Crystal & Theory & Remark & Vibrational entropy (300 K) [k_B per atom] & Energy of zero-point motion [meV atom⁻¹] \\
\hline
amorphous Si72Al28 oxynitride with 51% N & r2SCAN+rVV10 & a learned potential made the glass & 1.40 & 105 \\
melt-quenched amorphous B$_{0.53}$Mg$_{0.47}$O$_{0.57}$N$_{0.46}$ & r2SCAN+rVV10 & a learned potential made the glass & 1.59 & 109 \\
melt-quenched amorphous (SnO$_{2}$)$_{0.667}$(In$_{2}$O$_{3}$)$_{0.111}$(WO$_{3}$)$_{0.222}$ & r2SCAN+rVV10 & a learned potential made the glass & 2.42 & 69.5 \\
amorphous Ge38Si27Te35 & r2SCAN+rVV10 & a learned potential made the glass & 4.43 & 33.3 \\
melt-quenched amorphous (ZrO$_{2}$)$_{0.47}$(TiO$_{2}$)$_{0.31}$(HfO$_{2}$)$_{0.11}$(MgO)$_{0.11}$ & r2SCAN+rVV10 & a learned potential made the glass & 2.18 & 70.8 \\
melt-quenched amorphous (Al$_{2}$O$_{3}$)$_{0.29}$(SiO$_{2}$)$_{0.452}$(TiO$_{2}$)$_{0.168}$(BaO)$_{0.09}$ & r2SCAN+rVV10 & a learned potential made the glass & 1.85 & 91.6 \\
melt-quenched amorphous (SiO$_{2}$)$_{0.773}$(B$_{2}$O$_{3}$)$_{0.129}$(K$_{2}$O)$_{0.098}$ & r2SCAN+rVV10 & a learned potential made the glass & 1.90 & 104 \\
melt-quenched amorphous Si$_{36}$H$_{35}$C$_{29}$ (2.078 g/cm3) & r2SCAN+rVV10 & a learned potential made the glass & 1.086 & 146 \\
melt-quenched amorphous (ZnO)$_{0.486}$(SnO$_{2}$)$_{0.358}$(Ga$_{2}$O$_{3}$)$_{0.127}$(In$_{2}$O$_{3}$)$_{0.029}$ & r2SCAN+rVV10 & a learned potential made the glass & 2.55 & 64.6 \\
amorphous Al56Zr17La16Ti11 oxide & r2SCAN+rVV10 & a learned potential made the glass & 1.98 & 79.0 \\
melt-quenched amorphous Ge$_{20}$As$_{45}$Se$_{35}$ (at.%) & r2SCAN+rVV10 & a learned potential made the glass & 4.67 & 28.3 \\
melt-quenched amorphous (Ta$_{2}$O$_{5}$)$_{0.266}$(HfO$_{2}$)$_{0.38}$(SrO)$_{0.19}$(ZrO$_{2}$)$_{0.165}$ & r2SCAN+rVV10 & a learned potential made the glass & 2.53 & 67.9 \\
melt-quenched amorphous (Al$_{2}$O$_{3}$)$_{0.439}$(SiO$_{2}$)$_{0.36}$(TiO$_{2}$)$_{0.201}$ & r2SCAN+rVV10 & a learned potential made the glass & 1.65 & 92.7 \\
melt-quenched amorphous Si$_{16}$Sb$_{20}$Se$_{64}$ (at.%) & r2SCAN+rVV10 & a learned potential made the glass & 4.80 & 30.6 \\
melt-quenched amorphous Zr$_{67}$N$_{33}$ (at.%) & r²SCAN & a learned potential made the glass; some cells are partly ordered & 3.16 & 47.8 \\
amorphous Ge46As17Te24Se13 & r2SCAN+rVV10 & a learned potential made the glass & 4.93 & 25.4 \\